Computed values

CaAgZnGa2 (space group I-4m2)
functional: r2SCAN
principal component of the electric field gradient at the zinc site: -0.57 ×10²¹ V/m²
η_Q(Zn): 0.00
Zn quadrupolar coupling magnitude: 1.67 MHz
highest ν_NQR(Zn): 0.501 MHz
principal component of the electric field gradient at the gallium site: -0.29 ×10²¹ V/m²
η_Q(Ga): 0.36

usovite-type Ba2CaCuF14V2
functional: r²SCAN+U
principal component of the electric field gradient at the barium site: 4.74 ×10²¹ V/m²
η_Q(Ba): 0.45
Ba quadrupolar coupling magnitude: 27.0 MHz
highest ν_NQR(Ba): 14.0 MHz
principal component of the electric field gradient at the calcium site: 2.34 ×10²¹ V/m²
η_Q(Ca): 0.77

BiCo3O8 (space group C2/m, #12)
functional: r²SCAN+U
principal component of the electric field gradient at the bismuth site: -44.2 ×10²¹ V/m²
η_Q(Bi): 0.04
Bi quadrupolar coupling magnitude: 451 MHz
highest ν_NQR(Bi): 75.1 MHz

Al3Dy (space group Pm-3m, #221)
functional: r2SCAN
principal component of the electric field gradient at the dysprosium site: 0.00 ×10²¹ V/m²
principal component of the electric field gradient at the aluminum site: 2.12 ×10²¹ V/m²
η_Q(Al): 0.00
Al quadrupolar coupling magnitude: 7.50 MHz
highest ν_NQR(Al): 2.25 MHz

Ba2Cu12Zn5 (space group R-3m, #166)
functional: r2SCAN
principal component of the electric field gradient at the barium site: 13.3 ×10²¹ V/m²
η_Q(Ba): 0.00
Ba quadrupolar coupling magnitude: 75.8 MHz
highest ν_NQR(Ba): 37.9 MHz

ZnMn3Nb2O9 (space group P3c1)
functional: r²SCAN+U
principal component of the electric field gradient at the zinc site: 6.18 ×10²¹ V/m²
η_Q(Zn): 0.00
Zn quadrupolar coupling magnitude: 18.2 MHz
highest ν_NQR(Zn): 5.47 MHz

Sr2SiS8O28 (space group P21/c)
functional: r2SCAN
principal component of the electric field gradient at the strontium site: 3.68 ×10²¹ V/m²
η_Q(Sr): 0.75
Sr quadrupolar coupling magnitude: 27.1 MHz
highest ν_NQR(Sr): 4.31 MHz
principal component of the electric field gradient at the silicon site: 1.11 ×10²¹ V/m²
η_Q(Si): 0.50

rhombohedral diantimony tritelluride
functional: r²SCAN+rVV10
principal component of the electric field gradient at the antimony site: 0.98 ×10²¹ V/m²
η_Q(Sb): 0.00
Sb quadrupolar coupling magnitude: 12.8 MHz
highest ν_NQR(Sb): 3.85 MHz

CoPaSe3Tl (space group Cmcm, #63)
functional: r²SCAN+rVV10
principal component of the electric field gradient at the thallium site: 3.42 ×10²¹ V/m²
η_Q(Tl): 0.29
principal component of the electric field gradient at the cobalt site: 4.93 ×10²¹ V/m²
η_Q(Co): 0.36
Co quadrupolar coupling magnitude: 50.1 MHz
highest ν_NQR(Co): 10.6 MHz

Cr2Hf4In5 (space group P2/m, #10)
functional: r2SCAN
principal component of the electric field gradient at the chromium site: -3.99 ×10²¹ V/m²
η_Q(Cr): 0.70
Cr quadrupolar coupling magnitude: 14.5 MHz
highest ν_NQR(Cr): 7.80 MHz

K3La2S6Th (space group C2/m, #12)
functional: r²SCAN+rVV10
principal component of the electric field gradient at the lanthanum site: 4.69 ×10²¹ V/m²
η_Q(La): 0.06
La quadrupolar coupling magnitude: 23.4 MHz
highest ν_NQR(La): 5.01 MHz
principal component of the electric field gradient at the thorium site: 11.9 ×10²¹ V/m²
η_Q(Th): 0.38

HgCdTeSe (space group R3m)
functional: r²SCAN+rVV10
principal component of the electric field gradient at the cadmium site: 1.44 ×10²¹ V/m²
η_Q(Cd): 0.00
principal component of the electric field gradient at the tellurium site: -1.92 ×10²¹ V/m²
η_Q(Te): 0.00
principal component of the electric field gradient at the selenium site: 1.46 ×10²¹ V/m²
η_Q(Se): 0.00